## CsPtTeO6 [P312]
r2SCAN results
net magnetization: 0.1 μB/atom

## HfIrPtNi [Pmmm], on the lattice of TiIrPtNi
r²SCAN+rVV10 results
net magnetization: 0.1 μB/atom

## Sc3SiSe [P21/m]
r2SCAN results
net magnetization: 0.1 μB/atom

## Cr5P4 [I4/m]
r2SCAN results
net magnetization: 0.0 μB/atom

## HfZrB4 [Pmmm]
r2SCAN results
net magnetization: 0.0 μB/atom

## Ag2NiGeS4 [I-4]
TM results
net magnetization: 0.2 μB/atom

## Tl3AgMn2Cl9 [P-3m1]
r²SCAN+U+rVV10 results
net magnetization: 0.6 μB/atom

## CrCo3Ni12 [P4/mmm]
r2SCAN results
net magnetization: 1.1 μB/atom

## Fe3Co3Pd [I4mm]
BEEF-vdW results
net magnetization: 1.9 μB/atom

## C14H24N2NiO15P4 [C2/c]
HSE06 results
net magnetization: 0.0 μB/atom

## NaEuS2 [R-3m]
r2SCAN results
net magnetization: 1.5 μB/atom

## WMo2Cr [F-43m]
PBEsol results
remark: doubtful
net magnetization: 0.0 μB/atom

## Zr5Ir4Co [P4/mmm]
TASK results
net magnetization: 0.1 μB/atom

## RbUZrTe5 [Pmma]
r²SCAN+rVV10 results
net magnetization: 0.0 μB/atom

## Lu5Tc2O12 [C2/m]
r2SCAN results
net magnetization: 0.1 μB/atom

## CrMoF6 [R-3]
r²SCAN+U results
net magnetization: 0.0 μB/atom